Simulation summary

| crystal | space group | method | remark | result |
|---|---|---|---|---|
| Pt₂B | Pnnm, #58 | DFT (PBEsol) | - | unit cell volume (6 atoms) 77.23 Å³; volume per atom 12.87 Å³ |
| TiZrSr₂O₆ | I4/m, #87 | DFT (LDA) | - | unit cell volume 248.7 Å³; number of formula units Z 2; volume per atom 12.43 Å³ |
| rock-salt BaO | - | DFT (PBEsol) | - | cell volume (8 atoms) 165.4 Å³; volume per atom 20.67 Å³ |
| C₇H₈O₂S | P2₁/c, #14 | r2SCAN+rVV10 | - | cell volume 686.2 Å³; number of atoms in the cell 72 |
| chalcopyrite CuBSe₂ | I-42d, #122 | r2SCAN+D3(BJ)-ATM+SOC | - | unit-cell volume (16 atoms) 267.5 Å³ |
| Sr2TaNbN2O4 | P4cc | hybrid DFT (HSE06) | - | unit cell volume 265.2 Å³; number of formula units Z 2 |
| VWSe₂Te₂ | P3m1, #156 | rVV10 | - | unit cell volume 143.0 Å³; number of atoms in the cell 6 |
| NbTa₂N₃ | P-62c, #190 | PET-OMat-S (machine-learned potential) | - | unit-cell volume (Z = 2) 139.7 Å³ |
| VTa₂Zn₂O₈ | C2/c, #15 | PBE+U | - | unit-cell volume (52 atoms) 618.3 Å³; volume per atom 11.89 Å³ |
| Co₄Fe₃ | Fmmm, #69 | DFT (r2SCAN) | - | volume of the conventional unit cell 315.4 Å³; number of atoms in the cell 28 |
| LaB₆ | Pm-3m, #221 | rSCAN | - | volume of the conventional unit cell 71.28 Å³; number of atoms in the cell 7 |
| orthorhombic Ti₃Bi₄O₁₂ | Aea2, #41 | DFT (r2SCAN) | - | conventional cell volume 980.4 Å³; number of atoms in the cell 76; volume per atom 12.90 Å³ |
| IrCsS₂ | P6₃/mmc, #194 | PET-MAD-S 1.6 (machine-learned potential) | - | volume of the unit cell 179.5 Å³; number of atoms in the cell 8 |
| Ag₃Pt₆Ru | P3m1, #156 | DFT (r2SCAN) | - | unit cell volume (Z = 1) 156.0 Å³ |
| chalcopyrite CdSiP₂ | - | hybrid DFT (HSE06) | - | conventional cell volume 339.8 Å³; number of formula units Z 4 |
| Ta2MnRu | Fm-3m | DFT (LDA) | - | unit cell volume 229.8 Å³; number of formula units Z 4; volume per atom 14.36 Å³ |
| TaMg₂Ag₃O₆ | C2/m, #12 | DFT (r2SCAN) | - | unit-cell volume (Z = 2) 307.7 Å³; volume per atom 12.82 Å³ |
| GaNi₄Mn₄Nb₄Si₃ | P-43m, #215 | DFT (r2SCAN) | doubtful | volume of the unit cell 204.7 Å³; number of formula units Z 1 |
| 4H-MnBaO₃ | - | r2SCAN+U | - | unit cell volume (Z = 4) 254.8 Å³ |
| InGa2BAs4 | P-4m2 | GFN1-xTB (tight binding) | - | unit cell volume 170.9 Å³; number of atoms in the cell 8; volume per atom 21.36 Å³ |
| MgCa₂PAs | Cmc2₁, #36 | OFR2 | - | cell volume (Z = 4) 477.8 Å³ |
| YMgZnAl | F-43m | DFT (r2SCAN) | - | volume of the conventional unit cell (16 atoms) 325.8 Å³; volume per atom 20.36 Å³ |
| Mn5Ge | Cmmm | DFT (r2SCAN) | - | unit cell volume (12 atoms) 167.2 Å³ |
| In₂Cs₂SiP₄ | Ibam, #72 | r2SCAN+rVV10 | - | volume of the conventional unit cell 1021 Å³; number of formula units Z 4 |
| Zn₂SnSiBi₄ | I-4, #82 | DFT (r2SCAN) | - | unit cell volume (16 atoms) 521.8 Å³ |
| AuAgRh₂Hf₈ | I4/mmm, #139 | DFT (PBEsol) | - | cell volume V (Z = 2) 457.5 Å³; volume per atom 19.06 Å³ |
| ZnCaPH | R-3m, #166 | DFT (PBEsol) | - | conventional cell volume (hexagonal axes) 385.5 Å³; number of formula units Z 6; volume per atom 16.06 Å³ |
| TaNbBi2 | Imm2 | PET-MAD-S 1.6+D3(BJ) (machine-learned potential) | - | unit cell volume 180.1 Å³; number of formula units Z 2 |
| SrS₂ | I4/mmm, #139 | MACE-MPA-0 (machine-learned potential) | - | volume of the unit cell (Z = 2) 164.6 Å³ |
| MoCo3 | Pm-3m | OFR2 | - | volume of the conventional unit cell (4 atoms) 44.53 Å³ |
| Ni₅SrAs₃ | Cmcm, #63 | DFT (r2SCAN) | - | unit cell volume 535.7 Å³; number of formula units Z 4 |
| SnMgO₂ | P4mm, #99 | PBE+D3(BJ) | - | unit cell volume (Z = 1) 68.38 Å³ |